compound & symmetry & system & functional & remark & result \\
\hline
AgBiP$_2$S$_6$ & P$\bar{1}$, #2 & substitutional Cl impurity at the S site, Wyckoff position 2i (0.18, 0.82, 0.08), at the chemical potential limit that most favours the defect & r2SCAN+rVV10 with HSE06 band edges & - & formation energy at the VBM for charge state +1 -0.44 eV; formation energy at the VBM for charge state -1 2.54 eV \\
As$_4$CdGeIn$_2$ & I$\bar{4}$2m, #121 & As monovacancy, optimal growth conditions for forming the defect & r2SCAN+rVV10 with HSE06 band edges & - & formation energy at the VBM for charge state +3 2.30 eV; formation energy at the VBM for charge state +2 2.22 eV; formation energy at the VBM for charge state +1 1.75 eV; formation energy at the VBM for charge state 0 2.06 eV; formation energy at the VBM for charge state -1 2.51 eV; formation energy at the VBM for charge state -2 3.72 eV \\
MgCuP & Pnma & Cu on Mg's site, in the growth that favours it most & r2SCAN with HSE06 band edges & - & formation energy at the VBM for charge state 0 0.79 eV; formation energy at the VBM for charge state -1 0.80 eV \\
Ga3Al2P3S3 & Pmm2 & Al on Ga's site, site 2h at 0.5 0.17 0.49, in the growth that favours it most & r2SCAN with HSE06 band edges & Its formation energy is below zero at every Fermi level, so either the crystal takes up this defect in bulk, or a competing phase that would limit it isn't listed & formation energy at the VBM for charge state 0 -0.14 eV \\
orthorhombic Cu$_8$Se$_6$Si & - & substitutional Ni impurity at the Cu site, 4b site (0.19, 0.0, 0.21), under growth conditions most favorable to the defect & r2SCAN with HSE06 band edges & further charges may be stable; By its imaginary polar vibration the perfect crystal would distort at 0 K, and these numbers are for the undistorted form & formation energy at the VBM for charge state 0 0.62 eV; formation energy at the VBM for charge state -1 1.63 eV \\
AlGa$_3$Sb$_4$ & P$\bar{4}$3m, #215 & Sb interstitial, optimal growth conditions for forming the defect & r2SCAN+rVV10 with HSE06 band edges & - & formation energy at the VBM for charge state +3 3.16 eV; formation energy at the VBM for charge state +2 3.34 eV; formation energy at the VBM for charge state +1 2.95 eV; formation energy at the VBM for charge state 0 3.35 eV; formation energy at the VBM for charge state -1 3.99 eV; formation energy at the VBM for charge state -2 5.34 eV \\
LiO$_8$Ta$_3$ & C2/c, #15 & substitutional C impurity at the O site, Wyckoff position 8f (0.12, 0.2, 0.6), at the chemical potential limit most favorable to the defect & r2SCAN with HSE06 band edges & further charges may be stable & formation energy at the VBM for charge state -2 10.86 eV \\
Cu$_2$GeS$_4$Sr & P3$_2$21, #154 & antisite Sr on the Cu sublattice, optimal growth conditions for forming the defect & r2SCAN with HSE06 band edges & further charges may be stable & formation energy at the VBM for charge state +1 1.00 eV; formation energy at the VBM for charge state -1 4.60 eV \\
β-silicon nitride & - & substitutional Pd impurity at the Si site, optimal growth conditions for forming the defect & r2SCAN with HSE06 band edges & - & formation energy at the VBM for charge state 0 7.69 eV; formation energy at the VBM for charge state -1 9.54 eV; formation energy at the VBM for charge state -2 12.47 eV; formation energy at the VBM for charge state -3 16.44 eV; formation energy at the VBM for charge state -4 20.98 eV \\
Cu$_2$MgSSiTe$_3$ & Cm, #8 & substitutional Li impurity at the Mg site, optimal growth conditions for forming the defect & r2SCAN+rVV10 with HSE06 band edges & - & formation energy at the VBM for charge state 0 0.38 eV; formation energy at the VBM for charge state -1 0.43 eV \\
CaSb$_2$Zn$_2$ & P$\bar{3}$m1, #164 & substitutional Ho impurity at the Ca site, optimal growth conditions for forming the defect & r2SCAN+rVV10 with HSE06 band edges & further charges may be stable & formation energy at the VBM for charge state +1 0.39 eV; formation energy at the VBM for charge state 0 0.89 eV \\
brannerite-type ZnV2O6 & C2/m & Ni on Zn's site, in the growth that favours it most & r2SCAN with HSE06 band edges & - & formation energy at the VBM for charge state +1 -0.97 eV; formation energy at the VBM for charge state 0 0.11 eV; formation energy at the VBM for charge state -1 3.34 eV \\